First-principles data

r2SCAN+rVV10 with HSE06 band edges predicts that a film of Pt(100) on BeO(101̄0), coincidence cell 4 (remark: this method failed a lab check: a barrier's change between two metals on one substrate) has an electron Schottky barrier of 5.73 eV and a hole Schottky barrier of 3.86 eV.
r2SCAN+rVV10 predicts that PdTe2 in Cmce has an imaginary part of the interband dielectric function at 3 eV of 8.1 and an imaginary part of the interband dielectric function at 5 eV of 3.6.
r2SCAN+rVV10 predicts that MgScCl₄ in No. 10 has a max. atomic moment of 0.59 μ_B, a μ_0M of 0.00 T and an energy gain of the FM state over the most stable alternative spin configuration of -4 meV per magnetic atom.
r2SCAN+rVV10 predicts that the (100) surface of Y2NBi in P4/nmm (4.5 Å film) has a surface ionization potential of 3.8 eV.
HSE06+SOC predicts that conduction electrons in CaSi₇N₁₀ in No. 7 has a max. power factor/τ (T = 300 K) of 3.0 ×10¹⁰ W/(m K² s), a max. power factor/τ (T = 600 K) of 7.8 ×10¹⁰ W/(m K² s) and a max. power factor/τ (T = 900 K) of 12 ×10¹⁰ W/(m K² s).
r²SCAN gives SrNiCu₂ in No. 166 a density of states at the Fermi level of 0.46 per eV per atom.
HSE predicts that Ra₂MnZrO₆ in No. 225 has a calculated bandgap energy of 3.2 eV.
r²SCAN gives Lu₃TaO₇ in No. 20 a shear modulus of elasticity of 91.2 GPa, an E-modulus of 230 GPa, a Poisson's ratio of 0.26, a ρ_calc of 9.68 g/cm3, an inverse volume compressibility of 156 GPa and an elastic anisotropy (universal index) of 0.29.
r²SCAN predicts that Ag₂GeS₃ in No. 44 has an electric field gradient (EFG) V_zz at silver nuclei of -4.00 ×10²¹ V/m², a silver electric field gradient (EFG) asymmetry parameter of 0.12, an electric field gradient (EFG) V_zz at germanium nuclei of -10.7 ×10²¹ V/m², a germanium electric field gradient (EFG) asymmetry parameter of 0.36, an abs(C_Q) for Ge of 50.6 MHz and a highest nuclear quadrupole resonance frequency of germanium of 8.34 MHz.
r²SCAN gives BaAu₂In₅ in No. 12 an imaginary part of the interband dielectric function at 3 eV of 12 and an imaginary part of the interband dielectric function at 5 eV of 3.3.
SevenNet-l3i5 (machine-learned potential) predicts that Hg₂Sn₂AsSb₃ in No. 8 has a transverse elastic wave velocity in the polycrystal of 1.095 km s⁻¹ and a θ_D^el of 113.1 K.
r²SCAN predicts that PbAlOsO₆ in No. 149 has a splitting between the top valence band and the next same-spin band of 0.45 eV.
r²SCAN predicts that Cs₂K₃NaH₄F₂ in No. 5 has a minimum optical phonon frequency ω_min at the Γ point (imaginary modes negative) of -42.78 1/cm, a mean electronic dielectric constant ε_∞ of 2.476 and a long-wavelength refractive index n_∞ averaged over polarisation directions of 1.573.
GGA-PBEsol gives YInSe2 in R-3m a ΔH_f of -1.3 eV atom⁻¹.
r²SCAN predicts that TaCuSi in No. 74 has a ΔH_f of -0.4 eV atom⁻¹.
r²SCAN predicts that Mg₃Ir₄Al₇ in No. 12 (remark: metallic, and in good metals electrons carry most of the heat) has a K/G of 2.34, a longitudinal sound velocity of 5.23 km s⁻¹, a speed of sound (transverse waves) of 2.73 km s⁻¹, a v_m of 3.05 km s⁻¹, a Debye temperature (Θ_D) of 357 K and a minimum lattice thermal conductivity of 0.92 W m⁻¹ K⁻¹.